At the r2SCAN with HSE06 band edges level, Cu vacancy in Cu6Zn3Sn3Se4S8 [Cm] (site 4b at 0.16 0.25 0.33) shows a (0/-) thermodynamic transition level above the valence band edge of 0.05 eV and a (0/-) thermodynamic transition level below the conduction band edge of 0.88 eV. According to r2SCAN+rVV10, La2Sb2Te3 [R-3m] has a density of states within about 0.2 eV of the Fermi energy of 0.842 states/eV per atom. According to HSE06, C$_2$H$_7$NaO$_4$S$_2$ [Pna2$_1$] has a calculated energy band gap of 5.76 eV. At the r2SCAN+rVV10 shifted to the HSE06 gap level, C$_7$H$_3$Cl$_2$N [C2/m] shows a principal refractive index at 589 nm (axis inclined 26° to c) of 1.54, a refractive index at 589 nm for light polarized along b of 2.07 and a n (λ = 589 nm, E at 15° to a) of 2.07. At the r2SCAN+rVV10 level, MgSnSe [Cm] shows a density of 4.25 g/cm3, a signed distance to the hull of all other phases (positive above) of 55 meV atom⁻¹, a cohesive energy of 3.59 eV per atom and a D(E$_F$) of 0.01 per eV per atom. At the r2SCAN+rVV10 level, BaTe(100) with a CaF$_2$(110) overlayer shows a W$_{sep}$ of 0.396 J m⁻², a shortest nearest-neighbour distance across the interface of 2.66 Å and a dipole-induced potential shift at the interface of -1.03 eV. According to r²SCAN, the (001) surface of Pt3Ga2Si4 [P4/mbm] has a surface energy of 1.27 J m⁻². According to r2SCAN shifted to the HSE06 gap, BaHoIO6 [P312] (remark: 4f levels left out) has a direct absorption onset at α = 1 μm⁻¹ of 4.99 eV, a calculated absorption threshold measured from the band-gap energy of 0.86 eV, a direct absorption onset at α = 10 μm⁻¹ of 5.40 eV, an absorption coefficient at 589 nm from direct transitions of 0.00 per μm and a photovoltaic efficiency limit of a 0.5 μm film from direct optical transitions of 0.0 %. At the PBEsol level, Ca2Ti2As2OCl2 [I4/mmm] shows a V/N of 18.6 Å³ per atom. According to r2SCAN with HSE06's shift, a-Ge$_{41}$Sb$_{23}$Se$_{36}$ (at.%) (remark: a learned potential made the glass; this method failed a lab check: Tauc gap, between like materials) has a calculated Tauc optical gap of 0.351 eV. At the HSE06 level, Ce2UTaN6 [P21/c] shows a calculated energy band gap of 0.88 eV. At the r²SCAN level, Mg$_2$SnS [R-3m] shows a Sn 5s PDOS per atom integrated over occupied states of 1.8, a barycentre of the filled part of the Sn 5s band referenced to the Fermi energy of -7.20 eV, a Sn 5p PDOS per atom integrated over occupied states of 3.4, a barycentre of the filled part of the Sn 5p band referenced to the Fermi energy of -2.43 eV, a S 3p PDOS per atom integrated over occupied states of 5.5 and a barycentre of the filled part of the S 3p band referenced to the Fermi energy of -4.76 eV. According to LDA, Ta$_2$NbWC$_2$ [P3m1] (remark: doubtful: it includes the strain energy of another functional's geometry) has a formation energy of -0.48 eV per atom. According to PBEsol, Hf$_4$Au$_4$In$_3$Ga [P-43m] has a bulk elastic modulus of 129 GPa. At the r2SCAN+rVV10 with HSE06 band edges level, antisite selenium on the zinc sublattice in HgZn$_3$Se$_4$ [Pmn2$_1$] (at (0, 0.83, 0.49), Wyckoff 2a) shows a zero-phonon line energy E$_{ZPL}$ for capture of a hole by the defect with charge -2 of 1.23 eV, a Franck–Condon shift for hole capture at charge -2 of 0.36 eV, an average vibrational quantum for hole capture by a center of charge -2 of 14 meV, a Huang–Rhys factor (lower bound) for hole capture in the -2 charge state of 25.3, a classical barrier height E$_b$ for nonradiative h⁺ capture at q = -2 of 0.53 eV and an emission maximum assuming radiative hole capture by a center of charge -2 of 0.87 eV. At the r2SCAN+rVV10 level, InGaN$_2$(010) [wurtzite (10-10)] with a Ni(111) overlayer shows a shortest nearest-neighbour distance across the interface of 1.96 Å and a dipole-induced potential shift at the interface of 0.63 eV.